Calculated properties

cubic diindium trioxide, hole-type charge carriers by r2SCAN+SOC (remark: The holes are so heavy that they may hop rather than move in bands, which the calculation assumes) → thermopower at 300 K for a doping level of 1e+18 cm⁻³ 807 uV/K, thermopower at 300 K for a doping level of 1e+19 cm⁻³ 609 uV/K, thermopower at 300 K for a doping level of 1e+20 cm⁻³ 410 uV/K, thermopower at 300 K for a doping level of 1e+21 cm⁻³ 213 uV/K
N3ScY2 (P-3m1, No. 164), Mg_{i} by a hydrogen-like model (on r2SCAN's band mass) (remark: a hydrogen-like estimate) → donor ionization energy ΔE_D from the conduction band edge 0.00 eV, distance of the deepest charge transition level from the closer band edge 0.00 eV
HfZrPt2Cu2In2 (P-4m2) by DFT (r2SCAN) → absorption cross section per unit volume of a small sphere in water from 400 to 700 nm 13 μm²/μm³, absorption cross section per unit volume of a small sphere in water from 700 to 1350 nm 3.4 μm²/μm³
Ba2CaBi2 (Cmc21) by r2SCAN+rVV10 → C11 53.0 GPa, C12 20.9 GPa, C13 21.0 GPa, C22 42.9 GPa, C23 19.0 GPa, C33 26.7 GPa